DFT results

Within Stillinger-Weber (force field), CdZnSe2 (space group No. 156) is found to have a volume of the unit cell of 100.3 Å³ and a number of formula units Z of 1.
Within PET-MAD-S 1.6 (machine-learned potential), NaHgP (space group No. 186) is found to have a volume of the unit cell (Z = 2) of 152.5 Å³ and a volume per atom of 25.42 Å³.
Within PET-OMat-S (machine-learned potential), zincblende ZnTe is found to have a volume of the unit cell (Z = 4) of 236.4 Å³.
Within r²SCAN, LaZnAsN (space group No. 186) is found to have a volume of the unit cell (Z = 2) of 163.5 Å³.
Within r²SCAN, HfSnZnN (space group No. 63) is found to have a volume of the unit cell (16 atoms) of 299.6 Å³.
Ag2HgSnSeS3 (space group No. 8) was studied in r2SCAN+rVV10, where its volume of the unit cell (Z = 2) equals 400.0 Å³ and its volume per atom equals 25.00 Å³.
Within PET-OMat-S (machine-learned potential), CoCuAl5 (space group No. 8) is found to have a volume of the unit cell of 200.3 Å³ and a number of atoms in the cell of 14.
Within r²SCAN, Hf2Zr3TaN6 (space group No. 156) is found to have a volume of the unit cell of 139.3 Å³ and a number of formula units Z of 1.
pyrite-type SiP2 (space group No. 205) was studied in DFT-LDA, where its volume of the unit cell (12 atoms) equals 182.4 Å³.
Within r²SCAN, Ba2CaMnSe4 (space group No. 62) is found to have a volume of the unit cell (32 atoms) of 952.0 Å³ and a volume per atom of 29.75 Å³.
Within r²SCAN, ordered Sn0.25Si0.25Ge0.5 (space group No. 6) is found to have a volume of the unit cell (12 atoms) of 298.0 Å³ and a volume per atom of 24.84 Å³.
HfZr3C2Se2 (space group No. 156) was studied in r²SCAN, where its volume of the unit cell equals 130.7 Å³ and its number of formula units Z equals 1.
TaW (space group No. 65) was studied in SevenNet-0 (machine-learned potential), where its volume of the unit cell equals 68.45 Å³ and its number of atoms in the cell equals 4.
Mo2C (space group Pnma) was studied in GGA-PBEsol, where its volume of the unit cell equals 146.4 Å³, its number of atoms in the cell equals 12 and its volume per atom equals 12.20 Å³.
Within GGA-PBEsol, Mo2Ru4AgAl (space group R-3m) is found to have a volume of the unit cell (hexagonal axes, 24 atoms) of 341.7 Å³.
Within GGA-PBE, Cs2TlNiF6 (space group No. 225) is found to have a volume of the unit cell (Z = 4) of 756.7 Å³.
ordered MgSe0.5Te0.5 (space group No. 122) was studied in r²SCAN, where its volume of the unit cell (16 atoms) equals 477.0 Å³.
Within GGA-PBEsol, rocksalt HfN is found to have a volume of the unit cell (Z = 4) of 90.54 Å³.
Within GGA-PBEsol, Be2Zn3STe4 (space group No. 160) is found to have a volume of the unit cell (hexagonal axes) of 719.6 Å³, a number of atoms in the cell of 30 and a volume per atom of 23.99 Å³.
CoZn2Te3 (space group Imm2) was studied in GGA-PBE, where its volume of the unit cell (Z = 2) equals 338.6 Å³.
Within r²SCAN, Mo3Ta2NbC6 (space group P-3m1) is found to have a volume of the unit cell (12 atoms) of 129.1 Å³.
Co3ZnGa2 (space group No. 123) was studied in HSE, where its volume of the unit cell equals 68.76 Å³, its number of atoms in the cell equals 6 and its volume per atom equals 11.46 Å³.
URuGa5 (space group No. 123) was studied in PET-OMat-S (machine-learned potential) (remark: not the ground state), where its volume of the unit cell equals 128.1 Å³ and its number of formula units Z equals 1.
Within r²SCAN, La2Pt3Zn (space group No. 69) is found to have a volume of the unit cell (48 atoms) of 1085 Å³.
Within r²SCAN, YbScAs (space group P-62m) is found to have a volume of the unit cell of 200.2 Å³ and a number of formula units Z of 3.
NaGaSe2 (space group No. 187) was studied in revPBE+D3(BJ) (remark: doubtful: the cell isn't fully relaxed), where its volume of the unit cell (Z = 2) equals 210.0 Å³.
TlCoO3 (space group No. 62) was studied in r2SCAN+U, where its volume of the unit cell equals 206.8 Å³ and its number of atoms in the cell equals 20.
BaBe2(BO3)2 (space group No. 70) was studied in r²SCAN, where its volume of the unit cell (88 atoms) equals 959.2 Å³ and its volume per atom equals 10.90 Å³.
Within GGA-PBEsol, Ta5NbC6 (space group No. 12) is found to have a volume of the unit cell of 263.2 Å³ and a number of formula units Z of 2.
Within PET-MAD-S 1.6+D3(BJ) (machine-learned potential), WMoSe4 (space group No. 51) is found to have a volume of the unit cell of 250.1 Å³, a number of formula units Z of 2 and a volume per atom of 20.84 Å³.
W2Co3Ag3 (space group No. 38) was studied in r²SCAN, where its volume of the unit cell (Z = 2) equals 231.2 Å³ and its volume per atom equals 14.45 Å³.
Within r²SCAN, BaNiSi (space group No. 198) is found to have a volume of the unit cell of 270.5 Å³ and a number of formula units Z of 4.